DFT results

According to r2SCAN+rVV10, non-crystalline Ta–O (28.6 at.% Ta and 71.4 at.% O) (remark: a learned potential made the glass) has a density ρ of 7.66 g/cm^3.
According to DFT (r2SCAN), rhombohedral Rh4AlSi3 [R3, rhombohedral] has a wavelength of the reflectance dip of 610 nm and a reflectivity at the dip of 39 %.
According to vdW-DF, a neutral Na vacancy (V_Na) (next to 6 Se) in rhombohedral NaZnSeH [R-3m, rhombohedral] (32-atom cell, from the pure elements) (remark: doubtful: it includes the strain energy of another functional's geometry) has a formation enthalpy of 2.8 eV.
According to r2SCAN+U, cubic Fe4O4(AsO4)3 [P-43m, cubic] has a total magnetic moment per atom of 0.0 μB per atom.